Simulation summary

Calculations on Ag₂InAlO₄ (space group P3̄m1) with DFT-r2SCAN yield a 1D u_rms(Ag) at 298 K of 0.098 Å, a 1D u_rms(In) at 298 K of 0.073 Å, a 1D u_rms(Al) at 298 K of 0.074 Å and a 1D u_rms(O) at 298 K of 0.079 Å. With DFT-r2SCAN, we obtain for Ba₃Bi₂RuO₉ (space group P1̄) a 1D u_rms(Ba) at 298 K of 0.100 Å, a 1D u_rms(Bi) at 298 K of 0.075 Å, a 1D u_rms(Ru) at 298 K of 0.062 Å and a 1D u_rms(O) at 298 K of 0.125 Å. With r2SCAN+rVV10, we obtain for SrYAgTe3 (space group P21/m) a 1D u_rms(Ag) at 298 K of 0.143 Å, a 1D u_rms(Sr) at 298 K of 0.118 Å, a 1D u_rms(Y) at 298 K of 0.103 Å and a 1D u_rms(Te) at 298 K of 0.107 Å. With DFT-r2SCAN, we obtain for SrY₂S₄ (space group Pnma) a 1D u_rms(Sr) at 298 K of 0.101 Å, a 1D u_rms(Y) at 298 K of 0.086 Å and a 1D u_rms(S) at 298 K of 0.092 Å. Calculations on KLi₂As (space group Pmmn) with DFT-r2SCAN yield a 1D u_rms(K) at 298 K of 0.167 Å, a 1D u_rms(Li) at 298 K of 0.143 Å and a 1D u_rms(As) at 298 K of 0.121 Å. With DFT-r2SCAN, we obtain for rubidium silanide (space group P2₁/m) a 1D u_rms(Rb) at 298 K of 0.175 Å, a 1D u_rms(Si) at 298 K of 0.171 Å and a 1D u_rms(H) at 298 K of 0.236 Å. Calculations on BaSr₂In₆O₁₂ (space group P6̄) with DFT-r2SCAN yield a 1D u_rms(Ba) at 298 K of 0.100 Å, a 1D u_rms(Sr) at 298 K of 0.074 Å, a 1D u_rms(In) at 298 K of 0.066 Å and a 1D u_rms(O) at 298 K of 0.082 Å. Calculations on hexagonal lanthana (space group P3̄m1) with DFT-r2SCAN yield a 1D u_rms(La) at 298 K of 0.076 Å and a 1D u_rms(O) at 298 K of 0.100 Å. With DFT-r2SCAN, we obtain for LiCaN (space group Pnma) a 1D u_rms(Li) at 298 K of 0.108 Å, a 1D u_rms(Ca) at 298 K of 0.080 Å and a 1D u_rms(N) at 298 K of 0.086 Å. Calculations on Cs2LiAsO4 (space group Cmc21) with DFT-r2SCAN yield a 1D u_rms(Cs) at 298 K of 0.138 Å, a 1D u_rms(Li) at 298 K of 0.130 Å, a 1D u_rms(As) at 298 K of 0.105 Å and a 1D u_rms(O) at 298 K of 0.138 Å. With DFT-r2SCAN, we obtain for AgMg₂InS₄ (space group Cm) a 1D u_rms(Ag) at 298 K of 0.193 Å, a 1D u_rms(Mg) at 298 K of 0.127 Å, a 1D u_rms(In) at 298 K of 0.124 Å and a 1D u_rms(S) at 298 K of 0.126 Å. Calculations on Mg₂ZnSeS₂ (space group Cmc2₁) with DFT-r2SCAN yield a 1D u_rms(Mg) at 298 K of 0.113 Å, a 1D u_rms(Zn) at 298 K of 0.113 Å, a 1D u_rms(Se) at 298 K of 0.102 Å and a 1D u_rms(S) at 298 K of 0.103 Å. Calculations on C8H8Cl2N4Zn (space group Ccce) with r2SCAN+rVV10 yield a 1D u_rms(Zn) at 298 K of 0.125 Å, a 1D u_rms(C) at 298 K of 0.149 Å, a 1D u_rms(N) at 298 K of 0.141 Å, a 1D u_rms(H) at 298 K of 0.215 Å and a 1D u_rms(Cl) at 298 K of 0.156 Å. With DFT-r2SCAN, we obtain for KNaV₂O₆ (space group C2/c) a 1D u_rms(K) at 298 K of 0.146 Å, a 1D u_rms(Na) at 298 K of 0.129 Å, a 1D u_rms(V) at 298 K of 0.104 Å and a 1D u_rms(O) at 298 K of 0.133 Å. With DFT-r2SCAN, we obtain for TlBi₃F₁₀ (space group Fm3̄m) a 1D u_rms(Tl) at 298 K of 0.166 Å, a 1D u_rms(Bi) at 298 K of 0.085 Å and a 1D u_rms(F) at 298 K of 0.130 Å. Calculations on Gd6OsO12 (space group R-3) with DFT-r2SCAN yield a 1D u_rms(Gd) at 298 K of 0.068 Å, a 1D u_rms(Os) at 298 K of 0.056 Å and a 1D u_rms(O) at 298 K of 0.082 Å. With DFT-r2SCAN, we obtain for A15 Zr3Sn (space group Pm-3n) a 1D u_rms(Zr) at 298 K of 0.092 Å and a 1D u_rms(Sn) at 298 K of 0.086 Å.